Calculated properties

crystal	symmetry	theory	remark	result
BeGeP2	Pmma	r²SCAN	-	magnetic moment 0.00 μB/formula unit
MnSn2	I4/mcm	r²SCAN	-	total spin moment 0.00 μB per formula unit
Co5Al7	Amm2	HSE12	another spin order may be lower	total magnetic moment per formula unit 6.47 μB
Fe5SbAs3	Imm2	HSE	another spin order may be lower	net magnetic moment per formula unit 13.23 μB
Cr4Fe	C2/m	LDA	other calculations of this phase find no net moment	net magnetic moment per formula unit 1.56 μB
Cr2Mo2Te5	P-1	r²SCAN+rVV10	the magnetic order is undecided	net moment per formula unit 6.71 μB
NaPd3H2	Cmmm	r²SCAN+rVV10	-	magnetic moment 0.00 μB/formula unit
double perovskite Ba2CoReO6	-	r²SCAN	-	net magnetic moment 0.00 μB/formula unit
Zr11Os4	Fm-3m	r²SCAN	the magnetic order is undecided	net magnetic moment per formula unit 0.10 μB
Cu2NiMnO6	R3	HSE	-	net moment 1.0 μB per formula unit
Sc6MnTeSe	P-62m	r²SCAN	another spin order may be lower	magnetic moment 0.88 μB/formula unit
CrRh3Zn2	P4/mmm	r²SCAN	other calculations of this phase find no net moment	magnetic moment 2.45 μB per formula unit